{"formula": "niobium titanium silicide (NbTiSi)", "sg": "I4/mmm, no. 139", "xc": "PET-OMat-S (machine-learned potential)", "lowest optical phonon at the zone centre (negative if imaginary) [cm⁻¹]": 132.0}
{"formula": "wurtzite BP", "sg": "P6_3mc, no. 186", "case": "-1.2% uniaxial strain parallel to [0001]", "xc": "DFT-PBEsol", "lowest optical phonon at the zone centre (negative if imaginary) [cm⁻¹]": 205.8, "mean electronic relative permittivity": 9.247, "long-wavelength refractive index (mean over directions)": 3.041, "birefringence (extraordinary less ordinary index)": 0.063, "measured": "unstrained BP (F-43m): refractive index 3.25 (at 589 nm); unstrained BP (zinc-blende, F-43m): electronic permittivity 8.2"}